Task: estimate the r2SCAN meta-GGA result for Zn3CdS2Se2 (R-3m).
Answer: unit-cell volume (hexagonal axes) 443.9 Å³ and number of formula units Z 3

Task: estimate the r2SCAN meta-GGA result for Ba$_2$Mg$_{14}$Ru$_3$ (R$\bar{3}$m).
Answer: unit-cell volume (hexagonal axes) 1301 Å³ and number of formula units Z 3

Q: What does DFT (PBEsol) give for Co2PtGa3 (P4/mmm)?
A: The unit-cell volume (Z = 1) is 75.93 Å³ and the volume per atom is 12.66 Å³.

Task: estimate the r²SCAN+rVV10 result for NbRuP (Pnma).
Answer: unit-cell volume (Z = 4) 168.0 Å³

Q: What does Stillinger-Weber (force field) give for Hg$_2$Zn$_3$Se$_2$STe$_2$ (Cm)?
A: The unit-cell volume (20 atoms) is 526.2 Å³.

Q: What does r2SCAN meta-GGA give for W$_8$Fe$_2$Al (Cmmm)?
A: The unit-cell volume (Z = 4) is 666.6 Å³ and the volume per atom is 15.15 Å³.

Task: estimate the r2SCAN meta-GGA result for Mg$_2$Er Laves phase.
Answer: unit-cell volume 311.3 Å³ and number of formula units Z 4

Task: estimate the DFT-LDA result for IrCo$_2$CuAl$_4$ (R$\bar{3}$m).
Answer: unit-cell volume (hexagonal axes) 286.0 Å³ and number of formula units Z 3

Q: What does MACE-MPA-0 (machine-learned potential) give for Cr$_2$Cu$_2$SbS$_6$ (C2/m)?
A: The unit-cell volume (22 atoms) is 468.4 Å³ and the volume per atom is 21.29 Å³.

Q: What does DFT-LDA give for bcc Fe (Im-3m)?
A: The unit-cell volume (2 atoms) is 20.83 Å³.

Task: estimate the MACE-MPA-0 (machine-learned potential) result for Al8N4P2SbAs (Pm).
Answer: unit-cell volume 256.3 Å³, number of formula units Z 1 and volume per atom 16.02 Å³

Task: estimate the r2SCAN meta-GGA result for La$_3$Pd$_2$In$_3$ (P$\bar{6}$2m).
Answer: unit-cell volume (Z = 1) 212.6 Å³

Task: estimate the MACE-MPA-0 (machine-learned potential) result for tin dioxide (SnO$_2$) (P3$_2$21).
Answer: unit-cell volume (Z = 3) 174.2 Å³

Task: estimate the DFT-LDA result for Ti5Cu (P4/mmm).
Answer: unit-cell volume (6 atoms) 90.69 Å³

Q: What does r2SCAN meta-GGA give for CuCdAlSe$_3$ (Cm)?
A: The unit-cell volume is 286.1 Å³ and the number of formula units Z is 2.

Task: estimate the DFT (PBE) result for ordered SnSe$_{0.75}$Te$_{0.25}$ (R$\bar{3}$m).
Answer: unit-cell volume (hexagonal axes, 24 atoms) 705.8 Å³